{"formula": "monoclinic CaNb2O6 (calcium metaniobate)", "sg": "No. 12", "case": "hole carriers", "xc": "r2SCAN with spin–orbit coupling", "thermopower at 900 K for a doping level of 1e+18 cm⁻³ [μV/K]": 849, "thermopower at 900 K for a doping level of 1e+19 cm⁻³ [μV/K]": 650, "thermopower at 900 K for a doping level of 1e+20 cm⁻³ [μV/K]": 453, "thermopower at 900 K for a doping level of 1e+21 cm⁻³ [μV/K]": 262}
{"formula": "Cs3Pb2NpTe6", "sg": "C2/m", "xc": "r2SCAN+rVV10", "hull distance [meV atom⁻¹]": 60, "cohesive energy [eV atom⁻¹]": 3.32, "crystal density [g/cc]": 6.11}
{"formula": "tetragonal Al5Ni4Ta", "sg": "No. 123", "xc": "GGA-PBEsol", "lowest ω_opt(Γ) (< 0 if imaginary) [1/cm]": 78.11, "phonon-limited basal-plane resistivity at 300 K [μΩ-cm]": 12.07, "c-axis ρe-ph at 300 K [μΩ-cm]": 19.07, "electron-phonon interaction constant lambda": 0.278, "300 K electron mean free path [nm]": 10.39}
{"formula": "monoclinic GdSrLiSe3", "sg": "No. 12", "xc": "r2SCAN+rVV10", "Curie–Weiss temperature [K]": -11}
{"formula": "monoclinic Sr2GeTe2S2", "sg": "No. 11", "xc": "r2SCAN+rVV10", "F_vib(50 K) [meV atom⁻¹]": 26, "F_vib(100 K) [meV atom⁻¹]": 20, "F_vib(200 K) [meV atom⁻¹]": -6, "F_vib(298 K) [meV atom⁻¹]": -42, "F_vib(600 K) [meV atom⁻¹]": -196, "F_vib(1000 K) [meV atom⁻¹]": -461}
{"formula": "Rb2Cd3ScF12", "sg": "R-3m", "xc": "r²SCAN", "average partial charge on rubidium by Bader partitioning [e]": 0.95, "average partial charge on cadmium by Bader partitioning [e]": 1.57, "average partial charge on scandium by Bader partitioning [e]": 2.25, "average partial charge on fluorine by Bader partitioning [e]": -0.74}
{"formula": "Y4Te4S", "sg": "I4/m", "case": "(101) surface", "xc": "r²SCAN", "E_surf [J m-2]": 0.56}
{"formula": "triclinic WTmO4Cl", "sg": "No. 2", "case": "for T = 300 K", "xc": "r²SCAN", "cubic force at classical thermal amplitudes (% of harmonic)": 14, "percentage of the inverse lifetime of heat-carrying phonons due to four-phonon collisions": 13, "tunnelling contribution as a percentage of thermal conductivity": 10}
{"formula": "Cr(110)/VNi3(112)", "xc": "r2SCAN+rVV10", "W_sep [J m-2]": 4.97, "shortest interfacial contact distance [Å]": 2.43, "contact potential difference Φ(Cr) − Φ(VNi3) [eV]": -0.58}
{"formula": "hexagonal GaCo3Nb2", "sg": "No. 194", "xc": "PBEsol+DMFT at 600 K with a fixed double counting, paramagnetic", "charge gap of the paramagnetic DMFT solution [eV]": 0.0, "DMFT mass renormalization": 1.46, "coefficient of the T-linear electronic heat capacity per formula unit in DMFT [mJ/(mol K²)]": 33.6, "largest equal-time local moment along one axis in DMFT [Bohr magnetons]": 1.76, "maximum persistent local magnetic moment along one axis in the paramagnetic state (DMFT) [Bohr magnetons]": 0.42}
{"formula": "Ge (germanium)", "case": "Sn(Ge)–Sn(Ge) pair", "xc": "HSE", "total magnetic moment in charge state 0 [Bohr magnetons]": 0}
{"formula": "monoclinic SnTe2S6", "sg": "No. 12", "xc": "r2SCAN+rVV10", "hull distance [meV atom⁻¹]": 63, "cohesive energy [eV atom⁻¹]": 3.10, "crystal density [g/cc]": 4.29, "ΔHf (incl. SOC) [eV atom⁻¹]": -0.100}
{"formula": "rhombohedral Bi6O8S", "sg": "No. 148", "case": "under 2.5 GPa", "xc": "HSE", "theoretical band-gap energy [eV]": 2.67}
{"formula": "CaZrN2", "sg": "R-3m", "case": "electrons", "xc": "HSE06 with spin–orbit coupling", "(S²σ/τ)_max at T = 300 K [×10¹⁰ W/(m K² s)]": 10, "(S²σ/τ)_max at T = 600 K [×10¹⁰ W/(m K² s)]": 28, "(S²σ/τ)_max at T = 900 K [×10¹⁰ W/(m K² s)]": 50}
{"formula": "rhombohedral CoY7I12", "sg": "No. 148", "case": "neutral point defect V(Y) (6-fold site), supercell of 40 atoms", "xc": "r²SCAN", "total spin magnetic moment of the cell [Bohr magnetons]": 3, "largest on-site spin moment [Bohr magnetons]": 0.611}
{"formula": "Cu2InGaS4", "sg": "I-4", "xc": "HSE", "theoretical band-gap energy [eV]": 1.67}
{"formula": "orthorhombic LuScS3", "sg": "No. 62", "xc": "GGA-PBEsol", "atomic volume [Å³ per atom]": 20.6}
{"formula": "trigonal OsV2", "sg": "No. 164", "xc": "HSE", "near-Fermi-level density of states (DOS, window half-width ≈ 0.2 eV) [states/eV per atom]": 0.371, "average Fermi velocity [10⁵ m/s]": 6.972}
{"formula": "monoclinic MnSrK2Br6", "sg": "No. 14", "xc": "r2SCAN+U+rVV10", "K 3p electron count per atom (filled states)": 6.0, "normalized first moment of the occupied K 3p projected density of states about the VBM [eV]": -12.02, "Mn 3d electron count per atom (filled states)": 5.2, "normalized first moment of the occupied Mn 3d projected density of states about the VBM [eV]": -2.94, "Br 4p electron count per atom (filled states)": 5.7, "normalized first moment of the occupied Br 4p projected density of states about the VBM [eV]": -1.36}
{"formula": "tetragonal SnCu2SiAs4", "sg": "No. 82", "case": "recoil-free γ-ray resonance absorption by tin-119", "xc": "r²SCAN", "Sn isomer shift relative to CaSnO3 or SnO2 [mm/s]": 2.03, "Sn Mössbauer ΔEQ [mm/s]": 0.12, "Sn-site Vzz [×10²¹ V/m²]": -1.43, "tin electric field gradient (EFG) asymmetry parameter": 0.00}
{"formula": "Nb5Ir4Ga", "sg": "P4/mmm", "xc": "r²SCAN", "Fermi-level density of states g(EF) in the presence of SOC [per eV per atom]": 0.77}
{"formula": "tetragonal Cu2SrO2", "sg": "No. 141", "xc": "GGA-PBEsol", "lowest ω_opt(Γ) (< 0 if imaginary) [1/cm]": 51.95}
{"formula": "tau-boride Co21Nb2B6", "xc": "revTPSS", "net magnetization [μ_B/atom]": 0.68}
{"formula": "monoclinic MnCoKS3", "sg": "No. 11", "xc": "r²SCAN", "hull distance [meV atom⁻¹]": 48, "cohesive energy [eV atom⁻¹]": 3.88, "crystal density [g/cc]": 3.08}
{"formula": "Ba12MgAu6", "sg": "Im-3", "xc": "r²SCAN", "average partial charge on barium by Bader partitioning [e]": 0.94, "average partial charge on magnesium by Bader partitioning [e]": -1.62, "average partial charge on gold by Bader partitioning [e]": -1.48}
{"formula": "tetragonal Be3P2 (beryllium phosphide)", "sg": "No. 142", "xc": "r²SCAN", "crystal density [g/cc]": 2.24, "cohesive energy [eV atom⁻¹]": 3.97, "lab value": "density = 2.23 g/cm³ (tetragonal)"}
{"formula": "monoclinic V2ZnSe4", "sg": "No. 12", "case": "under biaxial strain of +1.5% in the (001) plane, other dimensions fixed", "xc": "PBEsol+DMFT", "long-time d-shell moment in the paramagnet (maximum over sites) [Bohr magnetons]": 1.088, "max. instantaneous d moment [Bohr magnetons]": 2.104, "quasiparticle mass enhancement factor m*/mb": 2.260}
{"formula": "monoclinic Au2PdNiO4", "sg": "No. 12", "xc": "r2SCAN+U", "O 2p electron count per atom (filled states)": 5.0, "centre of gravity of the occupied O 2p states with respect to the Fermi energy [eV]": -4.98}
{"formula": "a-Hf12.5Al25O62.5", "case": "point defect F(i), averaged over sites", "xc": "r²SCAN", "remark": "the same calculation in HSE06 failed its lab check; a learned potential made the glass", "ε(0/-) − Ev [eV]": 0.40}
{"formula": "Zn3P2S8", "sg": "P-4n2", "case": "Zn vacancy, site 2a at 0 0 0", "xc": "r2SCAN with HSE06 band edges", "remark": "further charges may be stable", "zero-phonon line (ZPL) for electron capture at q = -1 [eV]": 2.39, "relaxation energy for electron capture in charge state -1 [eV]": 0.61, "average vibrational quantum for electron capture by a centre of charge -1 [meV]": 35, "lower bound to the Huang-Rhys S factor for electron capture at a centre in charge state -1": 17.5, "classical electron capture barrier ΔEb (initial charge -1) [eV]": 1.30, "free-to-bound emission peak (radiative electron capture, initial q = -1) [eV]": 1.78}
{"formula": "monoclinic MnBr2·4H2O", "sg": "No. 14", "xc": "r2SCAN+U+rVV10", "atomic volume [Å³ per atom]": 11.2}
{"formula": "monoclinic Na3TiCl6 (sodium hexachlorotitanate(III))", "sg": "No. 14", "xc": "r2SCAN+U", "average partial charge on sodium by Bader partitioning [e]": 0.89, "average partial charge on titanium by Bader partitioning [e]": 1.95, "average partial charge on chlorine by Bader partitioning [e]": -0.77}